Si2BP [I-42d], (001) surface, ending in BP over 2 Si, from the bulk band edges; r2SCAN; surface electron affinity: 4.69 eV
Cr1 La2 O6 [C2/c], (001) surface plane, 8.0 Å film; r2SCAN+rVV10; surface electron affinity: 2.93 eV
ordered PbS₀.₅Se₀.₅ [I4₁/amd], (001) surface plane, 9.0 Å film; HSEsol; surface electron affinity: 3.61 eV
Al1 Bi1 S3 [P2₁/c], (001) surface plane, terminated by Bi over S and S, from the bulk band edges; HSE06; surface electron affinity: 2.53 eV
Rb2CoCl4 [Pnma], (001) surface, ending in Rb over 2 Cl, from the bulk band edges; HSE06; surface electron affinity: 2.07 eV
F3 Fe1 Na1 [Cmcm], (011) surface plane, terminated by F over F and F, from the bulk band edges; HSE06; surface electron affinity: 2.31 eV
57R-SiC [R3m], (101̄4) surface plane, terminated by Si (out of Si₄C₄) over C (out of SiC), Si (out of SiC), half a layer of Si₄C₄, 2 C (out of SiC₂), 2 Si, C, Si, half a layer of C, SiC (out of Si₂C) and Si, from the bulk band edges; r2SCAN; surface electron affinity: 3.62 eV [lab value: SiC (phase not stated): surface electron affinity 4 eV]
LiSrP3O9 [P-1], (011) surface, ending in Li over half a plane of O, SrO and O, from the bulk band edges; HSE06; surface electron affinity: -0.05 eV
BaCu2O2 [I41/amd], (100) surface, ending in half a plane of Cu over BaCuO2, from the bulk band edges; r2SCAN; surface electron affinity: 1.87 eV
BaBi2O6 [P-31m], (11-20) surface, 5.6 Å film; r2SCAN+D4; surface electron affinity: 5.82 eV
Cs1 Ga1 Hg2 Te4 [I222], (001) surface plane, 14.1 Å film; HSEsol; surface electron affinity: 3.64 eV
ordered Mg₀.₇₅Hg₀.₂₅Se [P4̄3m], (110) surface plane, terminated by MgHgSe₂ over Mg₂Se₂, from the bulk band edges; HSE06; surface electron affinity: 4.44 eV
CaTi2O4-type MgCr₂O₄, (131) surface plane, terminated by half a layer of O over half a layer of MgO, half a layer of Cr₂O, half a layer of MgO, half a layer of O and O, from the bulk band edges; HSE06; surface electron affinity: 1.19 eV
Sm2SCl4 [C2/c], (311) surface, ending in half a plane of Cl over half a plane of Cl and SCl, from the bulk band edges; r2SCAN (remark: 4f levels left out); surface electron affinity: 3.35 eV
ordered AgIn₀.₅Ga₀.₅S₂ [I4̄], (101) surface plane, terminated by S over Ga, from the bulk band edges; HSE06; surface electron affinity: 4.72 eV
O16 Sn7 Ti1 [Immm], (010) surface plane, terminated by 4 O over TiSn₇O₈, from the bulk band edges; HSE06; surface electron affinity: 5.44 eV
C₁₆H₁₂CdN₁₀S₂ [P1̄], (010) surface plane, terminated by N over C and S, from the bulk band edges; HSE06; surface electron affinity: 3.40 eV
Br13 Cu4 Rb3 Tm2 [Pn3̄], (100) surface plane, terminated by Br (out of Rb₃Br₅) over 2 Cu, from the bulk band edges; r2SCAN+rVV10 (remark: 4f levels left out); surface electron affinity: 3.23 eV
Ca1 S3 Sn2 [I4/mmm], (110) surface plane, 11.4 Å film; HSE06; surface electron affinity: 2.63 eV
As2 Co1 O6 [P3̄1m], (101̄1) surface plane, terminated by O over O and As, from the bulk band edges; HSE06; surface electron affinity: 4.48 eV
Br6 Hg1 Rb1 Sc1 [P312], (112̄0) surface plane, 14.1 Å film; PBEsol; surface electron affinity: 4.53 eV
Fe3 O12 P3 Sr1 [Imma], (010) surface plane, terminated by half a layer of O over half a layer of SrPO₂, half a layer of O and FeO₂, from the bulk band edges; r2SCAN+U; surface electron affinity: 5.26 eV
Al1 Cs1 Se2 [Ama2], (110) surface plane, 11.0 Å film; N12-SX (remark: doubtful: the cells may differ in a second way, such as a distortion that only some of them made, so their differences needn't come from the stated change); surface electron affinity: 2.25 eV
LaSbO4 [P21/c], (100) surface, ending in O over La, from the bulk band edges; HSE06; surface electron affinity: 1.61 eV